DFT results

crystal & space group & functional & volume of the unit cell (Z = 2) [Å³] \\
\hline
SrMo$_2$O$_6$ & C2/m, monoclinic & DFT (r2SCAN) & 251.5 \\